Simulation summary

Within DFT-LDA, ScCd3C (Pm-3m) is found to have a unit cell volume (Z = 1) of 93.12 Å³.

Within optB88-vdW, PdPtSTe (R3m) is found to have a unit cell volume (hexagonal axes) of 252.3 Å³, a number of atoms in the cell of 12 and a volume per atom of 21.02 Å³.

VIn2Ga2 (Fmmm) was studied in GGA-PBEsol, where its unit cell volume equals 430.3 Å³ and its number of formula units Z equals 4.

Na2CdPb (Cmcm) was studied in PET-MAD-S 1.6 (machine-learned potential), where its unit cell volume (Z = 4) equals 468.6 Å³.

Tl3FeI5 (Pma2) was studied in r²SCAN+U+rVV10, where its unit cell volume (36 atoms) equals 1331 Å³ and its volume per atom equals 36.98 Å³.

Within HSE, CeCoGe3 (I4mm) is found to have a unit cell volume (Z = 2) of 174.1 Å³ and a volume per atom of 17.41 Å³.

TaWN2 (P-3m1) was studied in r²SCAN, where its unit cell volume equals 125.3 Å³ and its number of atoms in the cell equals 12.

Within r²SCAN, TbY2Pd (Pnma) is found to have a unit cell volume (16 atoms) of 450.7 Å³ and a volume per atom of 28.17 Å³.

HfMo2S8 (P-3m1) was studied in HSE06+D3, where its unit cell volume equals 288.0 Å³ and its number of formula units Z equals 1.

Within MACE-MPA-0 (machine-learned potential), WRu3 (P63/mmc) is found to have a unit cell volume (Z = 2) of 115.9 Å³ and a volume per atom of 14.49 Å³.

Within r²SCAN, CuFeBr2I2 (P1) is found to have a unit cell volume of 202.0 Å³ and a number of formula units Z of 1.

Within GGA-PBEsol, ordered Sn0.5Ge0.5 (F-43m) is found to have a unit cell volume of 228.8 Å³ and a number of atoms in the cell of 8.

Ba2AuCuAl6 (R-3m) was studied in r²SCAN+rVV10+SOC, where its unit cell volume (hexagonal axes) equals 693.5 Å³ and its number of atoms in the cell equals 30.

Within GGA-PBEsol, Mg2ScTaO6 (R3) is found to have a unit cell volume (hexagonal axes) of 328.6 Å³ and a number of formula units Z of 3.

Sr3Cd2Pb2 (Immm) was studied in r²SCAN, where its unit cell volume (Z = 2) equals 475.3 Å³.

Within r²SCAN, BaDyCuTe3 (Cmcm) is found to have a unit cell volume (24 atoms) of 754.6 Å³.

KCuHfSe3 (P21/m) was studied in r²SCAN, where its unit cell volume equals 299.4 Å³, its number of atoms in the cell equals 12 and its volume per atom equals 24.95 Å³.

CoMoAs2 (P63/mmc) was studied in DFT-LDA, where its unit cell volume equals 115.7 Å³, its number of formula units Z equals 2 and its volume per atom equals 14.46 Å³.

BiMo2O7(O3) (P21/m) was studied in r²SCAN+rVV10, where its unit cell volume (Z = 2) equals 365.6 Å³ and its volume per atom equals 14.06 Å³.

La2Au4ZnSi3 (P-4m2) was studied in r²SCAN, where its unit cell volume equals 197.9 Å³, its number of formula units Z equals 1 and its volume per atom equals 19.79 Å³.

Within WC, Na2TeF6 (P312) is found to have a unit cell volume (Z = 1) of 141.0 Å³ and a volume per atom of 15.66 Å³.

Within HSE, Ca2Pd2In (C2/c) is found to have a unit cell volume of 467.0 Å³ and a number of formula units Z of 4.

cobalt pernitride (Pa-3) was studied in GGA-PBEsol, where its unit cell volume equals 90.84 Å³, its number of formula units Z equals 4 and its volume per atom equals 7.570 Å³.

ordered LaRu2Al1.5In0.5B (I4mm) was studied in PET-MAD-S 1.6 (machine-learned potential), where its unit cell volume (24 atoms) equals 411.4 Å³.

ScNi4Zn (F-43m) was studied in SevenNet-l3i5 (machine-learned potential), where its unit cell volume equals 308.5 Å³ and its number of atoms in the cell equals 24.

Within PET-OMat-S (machine-learned potential), AuAg2In2 (I4mm) is found to have a unit cell volume (Z = 2) of 207.5 Å³.

Within GGA-PBEsol, VCr2Mn3 (P4/mmm) is found to have a unit cell volume of 65.85 Å³ and a number of atoms in the cell of 6.

fcc chromium dihydride was studied in GGA-PBEsol (remark: not the ground state), where its unit cell volume (Z = 4) equals 66.41 Å³.

Within r²SCAN, Rb2NbSeBr3F2 (Fmm2) is found to have a unit cell volume of 1097 Å³ and a number of formula units Z of 4.

Mg2Zn (C2/c) was studied in MACE-MPA-0 (machine-learned potential), where its unit cell volume equals 236.8 Å³ and its number of formula units Z equals 4.

Within MACE-MPA-0+D3(BJ) (machine-learned potential), Ca2ZrPbO6 (P4/mmm) is found to have a unit cell volume (Z = 1) of 146.1 Å³.

KBaNbSe4 (P21/m) was studied in GGA-PBE, where its unit cell volume equals 488.5 Å³, its number of formula units Z equals 2 and its volume per atom equals 34.89 Å³.